Calculated properties

Formula, Symmetry, Method, Remark, Result
gold, #225, SCAN, -, cell volume V 68.32 Å³; number of atoms in the cell 4
Hg₂GeSe₄, #70, r2SCAN+rVV10, -, cell volume V 1527 Å³; number of formula units Z 8
Cs2Mn3S4, Ibam, hybrid DFT (HSE06), -, cell volume V (36 atoms) 990.0 Å³; volume per atom 27.50 Å³
barium metatitanate, #36, r2SCAN+rVV10, -, cell volume V 789.0 Å³; number of formula units Z 12; volume per atom 13.15 Å³
intermetallic SrAu₂Zn₂, #69, DFT-PBEsol, -, cell volume V (Z = 4) 415.8 Å³
intermetallic SrYPtGa, #38, hybrid DFT (HSE06), -, cell volume V (8 atoms) 211.1 Å³
MnReI₂Cl₄, #5, r2SCAN+U, -, cell volume V 485.8 Å³; number of atoms in the cell 16
CoMoCl₆ (cobalt molybdenum chloride), #1, r2SCAN+U+rVV10, -, cell volume V (Z = 1) 189.1 Å³
Be₃Bi₂P₄ (beryllium bismuth phosphide), #15, r2SCAN+rVV10, -, cell volume V 1431 Å³; number of formula units Z 8; volume per atom 19.87 Å³
In₅GaP₆ (indium gallium phosphide), #5, r2SCAN+D3(BJ), -, cell volume V (Z = 2) 586.2 Å³
Ti₃VCrN₅ (titanium vanadium chromium nitride), #160, HSEsol, doubtful, cell volume V (hexagonal axes) 269.8 Å³; number of atoms in the cell 30
intermetallic LaY₃, #65, DFT (r2SCAN), -, cell volume V 275.4 Å³; number of formula units Z 2; volume per atom 34.43 Å³
HfTa₃Si₄ (hafnium tantalum silicide), #6, PET-MAD-S 1.6 (machine-learned potential), -, cell volume V 123.3 Å³; number of formula units Z 1; volume per atom 15.42 Å³
NbMoC₂ (niobium molybdenum carbide), #189, PET-OMat-S (machine-learned potential), -, cell volume V (Z = 3) 132.8 Å³
MgZn₃Se₄ (magnesium zinc selenide), #215, PET-MAD-S 1.6 (machine-learned potential), -, cell volume V (8 atoms) 188.6 Å³
bismuth oxysulphide, #58, DFT (r2SCAN), -, cell volume V 180.5 Å³; number of atoms in the cell 10
CoSi2, I4/mcm, SevenNet-l3i5 (machine-learned potential), -, cell volume V (Z = 4) 145.9 Å³
KBiHf2O6, Fm-3m, DFT (LDA), -, cell volume V (40 atoms) 532.9 Å³; volume per atom 13.32 Å³
Cu₂₁Si₂Ge, #71, DFT-PBEsol, -, cell volume V 552.5 Å³; number of atoms in the cell 48
intermetallic CdIr₂Sn₂, #164, DFT (r2SCAN), -, cell volume V (Z = 1) 96.93 Å³
AlIn₃N₃As, #6, r2SCAN+rVV10, -, cell volume V 132.3 Å³; number of formula units Z 1
Ra₂RhO₅ (radium rhodium oxide), #62, DFT (r2SCAN), -, cell volume V 507.8 Å³; number of atoms in the cell 32
intermetallic Sc₄CoRh₃, #47, DFT (r2SCAN), -, cell volume V 130.7 Å³; number of atoms in the cell 8
NbV5C3, C2/m, r2SCAN+rVV10, -, cell volume V 415.8 Å³; number of formula units Z 4
intermetallic PdPt₃, #47, DFT-PBEsol, -, cell volume V 59.43 Å³; number of atoms in the cell 4
InGa₂Al₃P₃As₃, #8, PET-OMAD-S+D3(BJ) (machine-learned potential), -, cell volume V 520.5 Å³; number of formula units Z 2
W2Co3Ni3, R32, EAM (force field), -, "cell volume V (hexagonal axes, 24 atoms) 301.6 Å³"
MnFeTe₂ (manganese iron telluride), #115, DFT (LDA), -, cell volume V (4 atoms) 83.28 Å³
TlGaS2, P3m1, PET-MAD-S 1.6+D3(BJ) (machine-learned potential), -, cell volume V (Z = 2) 193.8 Å³
KCu₄AsS₄, #4, DFT (r2SCAN), -, cell volume V 387.2 Å³; number of formula units Z 2
Mo₂BSn, #194, SG4, -, cell volume V (8 atoms) 117.7 Å³
Pb₂HfTiO₆ (lead hafnium titanium oxide), #123, MACE-MPA-0 (machine-learned potential), -, cell volume V 135.1 Å³; number of formula units Z 1